First-principles data

The (102) surface of MgZnTe2 (I-42d) (ending in Te over Mg2Zn2Te2, from the bulk band edges) was studied in HSE06, where its surface ionization energy equals 5.99 eV.
Within r²SCAN, orthorhombic AlLuCaSi2 (Pnma) is found to have an energy of formation of -0.58 eV/atom.
orthorhombic Ag2PdCa3 (Cmmm) was studied in r²SCAN, where its resistivity times mean free path along worst axis equals 13.3 ×10⁻¹⁶ Ω m².
Within r2SCAN + SOC, mobile holes (h⁺) in HP2-SiS2 is found to have a Seebeck coefficient at 300 K (doping 1e+18 per cm³) of 690 μV/K, a Seebeck coefficient at 300 K (doping 1e+19 per cm³) of 492 μV/K, a Seebeck coefficient at 300 K (doping 1e+20 per cm³) of 295 μV/K and a Seebeck coefficient at 300 K (doping 1e+21 per cm³) of 106 μV/K.
hexagonal CuLaO2 (P63/mmc) ((0001) in-plane biaxial strain of +1%) was studied in HSE06, where its calculated band gap equals 3.83 eV.
Within HSE06 + SOC, conduction-band electrons in tetragonal SnZn2Te4 (P-42m) is found to have a Seebeck coefficient at 300 K (doping 1e+18 per cm³) of -260 μV/K, a Seebeck coefficient at 300 K (doping 1e+19 per cm³) of -128 μV/K and a Seebeck coefficient at 300 K (doping 1e+20 per cm³) of -43 μV/K.
orthorhombic Sn3CaTe4 (Cmmm) was studied in HSE06, where its calculated least direct gap equals 0.42 eV, its calculated band gap with spin-orbit coupling equals 0.14 eV and its calculated least direct gap with spin-orbit coupling equals 0.16 eV.
Within r2SCAN+U+rVV10, trigonal Fe2Cs3Cl9 (P-3m1) is found to have a hole mass (in the ab plane) of 2.6 m_e and a hole mass (along c) of 3.3 m_e.
MnFeCo2Pt6 (P21/m) was studied in r²SCAN (remark: not the ground state), where its volume equals 14.2 Å³/atom.
Within r²SCAN, cubic TlLa3 (Pm-3m) is found to have an elastic constant (C11) of 60.3 GPa, an elastic constant (C12) of 24.6 GPa and an elastic constant (C44) of 25.4 GPa.
orthorhombic Ga2In3Sr3 (Cmcm) was studied in r²SCAN, where its electrons per atom (filled shells, Ga 4p) equals 2.6 and its band centre from the Fermi level (filled shells, Ga 4p) equals -2.33 eV.
Within r2SCAN+rVV10, orthorhombic HgK2HCl5 (Cmc21) is found to have an energy of formation of -1.45 eV/atom.
tetragonal AlIn2 (P4/mmm) was studied in PBEsol (remark: doubtful), where its mean Fermi velocity equals 9.954 10⁵ m/s.
tetragonal AgPd3Sr2Ge4 (P-4m2) was studied in r²SCAN, where its electrons per atom (filled shells, Ge 4p) equals 3.1 and its band centre from the Fermi level (filled shells, Ge 4p) equals -2.84 eV.
BeAlSiO3N (Pm) was studied in r²SCAN, where its energy of formation equals -2.63 eV/atom.
Within r²SCAN, orthorhombic Cu4CaSr2O8 (Cmmm) is found to have a width of hyperbolic range of 0.64 eV and a mean interband ε2 from 800 to 2500 nm of 4.9.
Within r²SCAN, orthorhombic Mo3VP2 (Immm) is found to have a states at the Fermi level per eV per atom of its element (V 3d) of 0.71, a states at the Fermi level per eV per atom of its element (Mo 4d) of 0.64 and a states at the Fermi level per eV per atom of its element (P 3p) of 0.056.
monoclinic RbHSO4 (P21/c) was studied in r²SCAN, where its elastic constant (C46) equals -0.7 GPa.
Zr6Sn2P (P-62m) was studied in r²SCAN, where its mean Bader charge (Zr) equals 0.97 e, its mean Bader charge (Sn) equals -1.80 e and its mean Bader charge (P) equals -2.21 e.
tetragonal TlRb4Cl5 (I4/m) was studied in r2SCAN+rVV10, where its energy of formation equals -2.06 eV/atom.
monoclinic AuYO3 (P21/m) was studied in r²SCAN, where its shear modulus equals 61.0 GPa, its Young's modulus equals 157 GPa, its Poisson ratio equals 0.29, its density equals 8.66 g/cm³, its hydrostatic bulk modulus equals 102 GPa and its universal anisotropy index equals 2.4.
Within r²SCAN, orthorhombic InNi2Y2 (0 1 0) (Cmmm) (spin polarisation off) is found to have a surface energy of 1.25 J/m2.
Within LDA, CoGe2 (Cmce) is found to have a density of states within about 0.4 eV of the Fermi level of 0.460 states/eV per atom.
Within r²SCAN, orthorhombic Ru5Sc6 (Immm) is found to have a shear modulus of 37.1 GPa, a Young's modulus of 101 GPa, a Poisson ratio of 0.36, a density of 6.62 g/cm³, a hydrostatic bulk modulus of 122 GPa and a universal anisotropy index of 2.3.